ordered ZnS0.25Se0.25Te0.5 (space group I-42m) was studied in Stillinger-Weber (force field), where its volume per atom equals 24.9 Å³ per atom.

Within DFT (r2SCAN), silver(II) oxide (AgO) (space group No. 88) is found to have an elastic stiffness constant C<sub>11</sub> of 110 GPa, an elastic stiffness constant C<sub>12</sub> of 81.5 GPa, an elastic stiffness constant C<sub>13</sub> of 67.1 GPa, an elastic stiffness constant C<sub>33</sub> of 97.4 GPa, an elastic stiffness constant C<sub>44</sub> of 36.0 GPa and an elastic stiffness constant C<sub>66</sub> of 16.8 GPa.

Within DFT (r2SCAN), non-crystalline (Zr<sub>0.65</sub>Ti<sub>0.35</sub>)O<sub>2</sub> (remark: a learned potential made the glass) is found to have a total dielectric constant (electronic + ionic) of 25.332.

TlTcCl<sub>4</sub> (space group No. 2) was studied in r2SCAN+rVV10, where its average QTAIM charge of Tl equals 0.77 e, its average QTAIM charge of Tc equals 1.28 e and its average QTAIM charge of Cl equals -0.51 e.

Ba<sub>5</sub>Rh<sub>2</sub> (space group No. 15) was studied in DFT (r2SCAN), where its V<sub>zz</sub>(Rh) equals -4.58 ×10²¹ V/m² and its quadrupole asymmetry parameter for rhodium equals 0.53.

Cs3AsBr6 (space group P2_1/c) was studied in r2SCAN+rVV10, where its minimum As–Br interatomic distance equals 2.65 angstrom and its minimum Cs–Br interatomic distance equals 3.42 angstrom.

Within r2SCAN+rVV10, BaAsS<sub>2</sub> (space group No. 14) is found to have a shear modulus of 15.5 GPa, an elastic modulus (E) of 40.4 GPa, a Poisson's coefficient ν of 0.30, a density of 4.15 g/cm^3, a bulk modulus of 32.6 GPa and a universal anisotropy index A^U of 0.68.

Within hybrid DFT (HSE06), Sr<sub>2</sub>Pb<sub>2</sub>Cu<sub>3</sub>CmO<sub>8</sub> (space group No. 10) is found to have a calculated min. direct gap of 2.17 eV.

As<sub>2</sub>SO<sub>6</sub> (space group No. 18) was studied in HSE06+D3, where its formation energy equals -1.26 eV atom⁻¹. Experimentally, As2SO6 (phase not stated) has a formation enthalpy of -1194.3 kJ/mol (298.15 K).

Within DFT (r2SCAN), Cu<sub>2</sub>CdTiS<sub>4</sub> (space group No. 121) (-1.5% [100] uniaxial strain) is found to have a lowest ω<sub>opt</sub>(Γ) (< 0 if imaginary) of 60.94 cm^-1.

Within DFT (r2SCAN), NiRh6Ga (space group C2/m) is found to have a compression modulus of 248 GPa.

F substituting for Se in Rb<sub>2</sub>Pd<sub>3</sub>Se<sub>4</sub> (space group No. 70) was studied in r2SCAN+rVV10 with HSE06 band edges, where its emission linewidth at 300 K for electron capture by the +1 charge state equals 0.28 eV.

Within DFT (r2SCAN), the (100) surface of RuRhZnSn (space group F-43m) (ending in half a plane of RuRh over ZnSn) is found to have a perpendicular relaxation of the outermost ruthenium atoms away from the slab's central plane of -0.24 angstrom and a perpendicular relaxation of the outermost rhodium atoms away from the slab's central plane of -0.27 angstrom.

Within r2SCAN + spin-orbit coupling, n-type carriers in Mg<sub>2</sub>CdZnO<sub>4</sub> (space group No. 121) is found to have a thermopower at 600 K for a doping level of 1e+18 cm⁻³ of -421 uV/K, a thermopower at 600 K for a doping level of 1e+19 cm⁻³ of -229 uV/K and a thermopower at 600 K for a doping level of 1e+20 cm⁻³ of -80 uV/K.

Ta<sub>10</sub>SeS<sub>3</sub> (space group No. 99) was studied in r2SCAN+rVV10, where its ρ × λ (worst axis) equals 52.4 ×10⁻¹⁶ Ω m².

Mg<sub>5</sub>Ga<sub>4</sub> (space group No. 12) was studied in DFT (r2SCAN), where its closest Ga–Ga contact distance equals 2.53 angstrom and its minimum Mg–Ga interatomic distance equals 2.73 angstrom.

Within DFT (r2SCAN), LaAl5 (space group P6/mmm) is found to have a ρ × λ (worst axis) of 12.1 ×10⁻¹⁶ Ω m².

LiVOF<sub>4</sub> (space group No. 14) was studied in DFT (r2SCAN), where its convex hull distance ΔE<sub>hull</sub> equals 0.0 meV/atom, its cohesive energy E<sub>c</sub> equals 4.80 eV atom⁻¹ and its density equals 3.17 g/cm^3.

Cmcm ScSi(010) on Pnma Rb2ZnCl4(001) was studied in r2SCAN+rVV10, where its closest atomic contact across the interface equals 2.66 angstrom and its interfacial dipole energy equals 0.91 eV.

Within r2SCAN+rVV10, the (10-1) surface plane of Fr<sub>2</sub>SrCdAt<sub>6</sub> (space group No. 14) (remark: perhaps lowered by a distortion) is found to have a surface energy per unit area of 0.19 J/m^2.

Within DFT (r2SCAN), Tl<sub>2</sub>SnO<sub>3</sub> (space group No. 62) (calculated at 300 K) is found to have a median heat-carrier speed in the most thermally conductive direction of 1.8 km s⁻¹ and a median phonon lifetime (heat-carrying modes, κ<sub>max</sub> direction) of 1.7 ps.

Mg<sub>6</sub>Ni<sub>2</sub>In (space group No. 71) was studied in DFT (r2SCAN), where its shear modulus equals 25.4 GPa, its elastic modulus (E) equals 65.1 GPa, its Poisson's coefficient ν equals 0.28, its density equals 3.67 g/cm^3, its bulk modulus equals 49.5 GPa and its universal anisotropy index A^U equals 1.2.

Valence-band holes in Sr<sub>2</sub>BiGaO<sub>6</sub> (space group No. 87) was studied in r2SCAN + spin-orbit coupling (remark: The undoped crystal's own electrons and holes change the coefficient by 10 μV/K or more up to 10¹⁹ per cm³ at 900 K, and the second set's often at heavier doping and lower temperature too. Those values hang on the gap, and on giving electrons and holes the same relaxation time. r2SCAN usually makes a gap too narrow. HSE06 gives these bands a gap of 1.80 eV), where its largest ratio of power factor to scattering time at 300 K equals 31 ×10¹⁰ W/(m K² s), its largest ratio of power factor to scattering time at 600 K equals 51 ×10¹⁰ W/(m K² s) and its largest ratio of power factor to scattering time at 900 K equals 57 ×10¹⁰ W/(m K² s).

Within r2SCAN + spin-orbit coupling, CdV<sub>2</sub>O<sub>2</sub>F<sub>8</sub> (space group No. 2) is found to have a valence-band spin-splitting energy of 0.00 meV, a valence-band linear Rashba/Dresselhaus spin-splitting coefficient of 0.00 eV Å, a spin splitting of the conduction band of 0.00 meV and a spin-splitting parameter α of the conduction band of 0.00 eV Å.